First-principles data

- RbLi2BN2 in I4/mmm, No. 139: HSE06 hybrid DFT computed band gap 4.45 eV
- Ga2GeO5 in Cmcm: r2SCAN meta-GGA bulk over shear modulus 2.56, longitudinal sound speed 7.47 km/s, transverse sound speed 3.78 km/s, mean sound speed 4.24 km/s, Debye temperature 573 K, minimum lattice thermal conductivity 1.7 W/(m K)
- InGaZnO4 in R3m, No. 160, at a pressure of 16 GPa: r2SCAN meta-GGA lattice constant a 3.239 Å, lattice constant c 25.14 Å, density 6.846 g/cm³, mean distance to the nearest neighbour 1.935 Å, shortest distance from Zn to its first shell of neighbours 1.914 Å, longest distance from Zn to its first shell of neighbours 1.944 Å [measured: InGaZnO4 (R-3m): density = 6.1 g/cm³ (single crystal, epitaxial film, X-ray reflectivity)]
- BaRhIn3 in Pnma, No. 62: r2SCAN meta-GGA mean Bader basin volume (Ba) 28.6 Å³, mean Bader basin volume (Rh) 23.1 Å³, mean Bader basin volume (In) 25.9 Å³